r²SCAN predicts that Fe2BiO (space group P21/m) has a maximum local magnetic moment of 3.46 μ_B, a saturation magnetization of 0.00 T, a spin polarization ratio at the Fermi energy (absolute value) of 0.00 % and a magnetic energy difference ΔE = E_other − EFM (lowest-energy other order) of -45 meV per magnetic atom.

GGA-PBEsol gives tetragonal Hg3S2Se (space group P-4m2) an atomic volume of 26 Å^3/atom.

r²SCAN predicts that cubic Fe2VTi (space group Fm-3m) has a number of 3d electrons per titanium atom in filled states of 3.0, a centre of gravity of the occupied Ti 3d states with respect to the Fermi energy of -2.16 eV, a number of 3d electrons per vanadium atom in filled states of 3.9, a centre of gravity of the occupied V 3d states with respect to the Fermi energy of -2.35 eV, a number of 3d electrons per iron atom in filled states of 6.8 and a centre of gravity of the occupied Fe 3d states with respect to the Fermi energy of -2.64 eV.

r²SCAN predicts that orthorhombic Ni2Y6Te (space group Immm) has an electronic density of states N(EF) with SO coupling of 0.79 per eV per atom.

r²SCAN gives Ag7IrF12 (space group P-1) a C24 of -3.3 GPa, a C25 of 3.5 GPa, a C26 of -1.6 GPa, a C34 of 1.0 GPa, a C35 of 2.6 GPa and a C36 of 2.7 GPa.

HISS predicts that wurtsalt ZrZnN2 (11-20) (4.9 Å film) has a surface IP of 4.9 eV.

HSE predicts that tetragonal Be2GeCN4 (space group I-4) has a calculated Eg^dir of 4.71 eV and a calculated Eg^SOC of 4.70 eV.

r²SCAN gives pyrite-type GeN2 (at 15 GPa) a static k value of 13.

r²SCAN gives tetragonal PdCo2Zr3 (space group P4/mmm) a reflectivity (450 nm) of 41 %, a reflectivity (550 nm) of 48 %, a reflectivity (633 nm) of 50 % and a reflectivity (650 nm) of 50 %.

r2SCAN+rVV10 gives monoclinic NbKOCl4 (space group C2) an E above hull of 0.0 meV per atom, a cohesive energy Ec of 4.36 eV/atom and a ρ of 2.91 g cm⁻³.

r²SCAN predicts that tetragonal Ru3Ta2Ti (space group P4/mmm) has an electric field gradient Vzz at Ti of -0.62 ×10²¹ V/m², a ηQ(Ti) of 0.00, an unsigned quadrupole coupling constant (QCC) of Ti of 3.69 MHz, a highest Ti NQR frequency of 0.790 MHz, an electric field gradient Vzz at Ta of 2.17 ×10²¹ V/m² and a ηQ(Ta) of 0.00.

r²SCAN predicts that tetragonal PbLi8 (space group I4/mmm) has a N(E) within ~0.2 eV of EF of 0.355 states/eV per atom, a second-order elastic constant C11 of 38.53 GPa, a second-order elastic constant C12 of 1.47 GPa, a second-order elastic constant C13 of 8.57 GPa, a second-order elastic constant C33 of 44.24 GPa and a second-order elastic constant C44 of 11.36 GPa.

r²SCAN gives tetragonal AgIr4Y5 (space group P4/mmm) a hyperbolic bandwidth of 0.00 eV and an avg. Im ε_inter for λ from 800 to 2500 nm of 48.

r²SCAN gives Sc6Zr2CN6 (space group Fm-3m) an atomic volume of 13 Å^3/atom.

GGA-PBEsol predicts that rhombohedral Zn2Hg2CaTe5 (space group R3m) (remark: without LO-TO splitting) has a highest-frequency Γ mode without LO–TO splitting of 228 1/cm.

r2SCAN+rVV10 predicts that rock-salt gadolinium monotelluride has a one-dimensional r.m.s. amplitude of vibration of gadolinium atoms at 0 K of 0.040 Å and a one-dimensional r.m.s. amplitude of vibration of tellurium atoms at 0 K of 0.038 Å.